First-principles data

When Sn2TiBa3O9 [P-3m1] is calculated with HSE, the hole mass (harmonic mean over directions) is 1.068 m_e, the shear modulus (Hill average) is 106.4 GPa, the Young's modulus (Hill average) is 263.6 GPa, the elastic constant C11 is 313.4 GPa, the elastic constant C12 is 98.17 GPa and the elastic constant C13 is 92.65 GPa.
When I41md NbAs(001) on F-43m BAs(110) is calculated with r2SCAN+rVV10 with HSE06 band edges (remark: this method failed a lab check: a barrier's change between two metals on one substrate), the electron barrier is 1.50 eV and the hole barrier is 0.25 eV.
We ran r2SCAN+rVV10 on Bi2InK2Cs [Ibam] and found that its electrons per atom (filled shells, In 5p) is 1.9, its electrons per atom (filled shells, Bi 6s) is 1.7, its band centre from the valence band top (filled shells, Bi 6s) is -9.91 eV, its electrons per atom (filled shells, Bi 6p) is 4.1 and its band centre from the valence band top (filled shells, Bi 6p) is -1.03 eV.
We ran SOGGA11 on Zn2Pd2Ba [Fmmm] and found that its density of states within about 0.4 eV of the Fermi level is 0.393 states/eV per atom.
We ran r2SCAN+rVV10 with HSE06 band edges on Fddd TiGe2(111) on Fm-3m CaO(100) (remark: this method failed a lab check: a barrier's change between two metals on one substrate) and found that its electron barrier is 2.80 eV and its hole barrier is 2.51 eV.
We ran r²SCAN on Bi2Ba2O5 [P2_1/c] and found that its electronic permittivity by r2SCAN is 4.87.
We ran r²SCAN on IrSc3O [Cmcm] and found that its electrons per atom (filled shells, Sc 3d) is 1.8, its band centre from the Fermi level (filled shells, Sc 3d) is -2.33 eV, its electrons per atom (filled shells, Ir 5d) is 8.1, its band centre from the Fermi level (filled shells, Ir 5d) is -3.05 eV, its electrons per atom (filled shells, O 2p) is 5.0 and its band centre from the Fermi level (filled shells, O 2p) is -6.27 eV.
We ran r2SCAN+rVV10 on the (0001) surface of Bi3In3Se8 [R-3m] and found that its surface energy is 0.24 J/m2.